ordered RbCl$_{0.8}$I$_{0.2}$ [No. 123]
functional: PBE
volume of the conventional unit cell: 396.9 Å³
number of atoms in the cell: 10